Simulation summary

DFT-LDA predicts that LiNbO3 (space group C2/m) has a volume of the unit cell of 233.1 Å³ and a number of atoms in the cell of 20.
r2SCAN meta-GGA predicts that LiPt2 (space group Fd-3m) has a volume of the unit cell of 401.5 Å³ and a number of formula units Z of 8.
r2SCAN meta-GGA gives Ti3Ni12Sn (space group P4/mmm) a volume of the unit cell of 186.7 Å³ and a number of atoms in the cell of 16.
LAK gives orthorhombic SmCrO3 a volume of the unit cell (20 atoms) of 233.2 Å³.
DFT (PBEsol) gives CsAs2F7 (space group P2/c) a volume of the unit cell (Z = 2) of 398.8 Å³.
optPBE-vdW gives NaN3 (space group C2/m) a volume of the unit cell (Z = 2) of 115.3 Å³.
DFT (PBE) predicts that Pb3HfTi2O9 (space group P4mm) has a volume of the unit cell (Z = 1) of 214.5 Å³.
PET-OMat-S (machine-learned potential) gives GaIn6P2As5 (space group R3m) a volume of the unit cell (hexagonal axes) of 1171 Å³ and a number of formula units Z of 3.
r2SCAN+rVV10 gives Ba4CaS5 (space group R-3m) a volume of the unit cell (hexagonal axes) of 916.5 Å³ and a number of formula units Z of 3.
vdW-DF-C09 predicts that PtTaNbTe6 (space group Cm) has a volume of the unit cell (18 atoms) of 479.8 Å³.
r2SCAN+rVV10 predicts that Sr3Sc4O9 (space group R3) has a volume of the unit cell (hexagonal axes) of 651.4 Å³ and a number of atoms in the cell of 48.
SevenNet-0 (machine-learned potential) gives MgTaOs2 (space group P4/mmm) (remark: doubtful: it relaxed to a cell whose proportions differ from the given one's by over 8%) a volume of the unit cell (Z = 1) of 66.19 Å³.
PET-MAD-S 1.6 (machine-learned potential) gives diamond-cubic Ge (space group Fd-3m) a volume of the unit cell (8 atoms) of 184.0 Å³.
r2SCAN meta-GGA predicts that NiTe2 (space group P63/mmc) has a volume of the unit cell of 291.7 Å³, a number of formula units Z of 4 and a volume per atom of 24.31 Å³.
BEEF-vdW predicts that RuGe4 (space group P3121) has a volume of the unit cell of 272.1 Å³, a number of atoms in the cell of 15 and a volume per atom of 18.14 Å³.
r2SCAN meta-GGA gives SrZnF4 (space group P2_1/c) a volume of the unit cell of 164.9 Å³ and a number of formula units Z of 2.